Simulation summary

[DFT-r2SCAN] triclinic LiNb2O5 (P1): unit-cell volume = 185.1 Å³, number of atoms in the cell = 16